First-principles data

- AgBiW2O8 (C2/m): HSE electronic part of the relative permittivity (εel) 4.82, n 2.20, refractive index anisotropy (Δn) 0.085, sub-gap reflectivity R 0.140, electronic contribution to the polarizability 21.5 Å³ per formula unit
- ZnInGaSe3Te (P1), P1 order with 67% unlike pairs: r²SCAN theoretical band gap 1.42 eV
- Fe6BP (C2): r²SCAN mean atoms-in-molecules (AIM) basin volume for Fe 10.4 Å^3, mean atoms-in-molecules (AIM) basin volume for B 9.2 Å^3, mean atoms-in-molecules (AIM) basin volume for P 13.7 Å^3
- Ti5WRu4 (P4/mmm): MACE-MPA-0 (machine-learned potential) volume per atom 14.8 Å^3/atom
- cesium tribromide (Pnma), I-for-Br substitution (4-fold site), 1 in 24: PBE0 theoretical largest energy gap near the Fermi level 4.116 eV, theoretical HOMO-LUMO gap 4.116 eV
- ScMnRuSi2 (I-4m2): r²SCAN Drude plasma frequency 3.79 eV, rms electron group velocity at EF 5.08 ×10⁵ m/s, product of resistivity and mean free path 19.0 ×10⁻¹⁶ Ω m², lowest plasma frequency ωp 3.62 eV, maximum plasma frequency 4.11 eV, product of bulk resistivity and mean free path (ρ0λ) along the optimal axis 17.5 ×10⁻¹⁶ Ω m²
- CaMg2As2 (P-3m1): DFT-LDA (remark: doubtful: it includes the strain energy of another functional's geometry) E_form -0.97 eV/atom
- Na5SrCl7 (Cmcm): r²SCAN effective mass of electrons 0.49 m₀
- Rb2BiScTe4 (P2/m): r2SCAN+rVV10 shifted to the HSE06 gap zero-frequency electronic refractive index 2.95, electronic part of the relative permittivity (εel) 8.72, refractive index at a wavelength of 589 nm 3.88, optical birefringence (λ → ∞) 0.436, Δn at 589 nm 1.246, energy at which direct absorption first reaches 1 per micrometre 2.16 eV
- La3CoAg (C2/m): r²SCAN lightness in the CIE L*a*b* color space 81, a* coordinate in CIELAB color space 0.00, yellowness (b*) 2, chroma (C*ab) 2
- Ba7Pd4Pt (Cm): r²SCAN C44 5.3 GPa, C55 10.7 GPa, C66 16.0 GPa, C15 -0.9 GPa, C25 0.3 GPa, C35 0.8 GPa
- LiTlThCl6 (P-31c): r2SCAN+rVV10 effective hole mass parallel to the ab plane 1.1 m₀, hole eff. mass (c direction) 0.72 m₀